Calculations on rock-salt scandium monophosphide with DFT (PBE) yield a unit cell volume of 149.9 Å³ and a number of formula units Z of 4. With hybrid DFT (HSE06), we obtain for Pt5SnSi (space group P4/mmm) a volume of the unit cell (7 atoms) of 110.6 Å³. Calculations on CoAuCl3 (space group R-3c) with DFT (r2SCAN) yield a unit-cell volume (hexagonal axes, 30 atoms) of 608.4 Å³. With rev-vdW-DF2, we obtain for LaIr3 (space group R-3m) a unit cell volume (hexagonal axes) of 672.1 Å³ and a number of atoms in the cell of 36.